Q: What does r2SCAN meta-GGA give for CsH3As4O12 (space group P1)?
A: The volume per atom is 13 Å³/atom.

Q: What does r2SCAN+rVV10 give for Hf3Bi2 (space group R-3m)?
A: The electronic density of states near the Fermi level (within about 0.2 eV) is 0.551 states/eV per atom.

Task: estimate the r2SCAN meta-GGA result for Sc5Ru4Au (space group P4/mmm).
Answer: mean net atomic charge of Sc from Bader analysis 1.51 e, mean net atomic charge of Ru from Bader analysis -1.54 e and mean net atomic charge of Au from Bader analysis -1.36 e

Q: What does r2SCAN+rVV10 give for Sr2SnPbBr8 (space group C2/m)?
A: The mean nearest-neighbour (NN) distance of tin for a coordination number of 6 is 3.000 Å and the mean nearest-neighbour (NN) distance of lead for a coordination number of 6 is 3.042 Å.

Task: estimate the r2SCAN meta-GGA result for Gd5Pb3 (space group P63/mcm).
Answer: shortest Gd–Pb distance 3.13 Å and minimum Gd–Gd interatomic distance 3.31 Å

Task: estimate the HISS result for a film, in (001) orientation, of Ni2PtF8 (~8 Å thick, indexed on the ordered crystal's axes, outermost F replaced by Cl).
Answer: electron affinity 5.0 eV

Q: What does r2SCAN meta-GGA give for Ag2Ga2Sn (space group C2/m)?
A: The bulk modulus B is 66 GPa.

Task: estimate the r2SCAN meta-GGA result for Y4MgS7 (space group Cm).
Answer: elastic shear modulus 38.6 GPa, Young modulus 99.2 GPa, Poisson's coefficient ν 0.29, density 3.78 g/cm^3, bulk modulus 76.8 GPa and universal anisotropy index A^U 0.35